When Tc3P [#121] is calculated with r2SCAN+DMFT at 600 K with a fixed double counting, the magnetic ions' share of the states at the poorer edge of the gap by DMFT, taken as 0 if there is no gap or a wide band sets it is 0.00 %.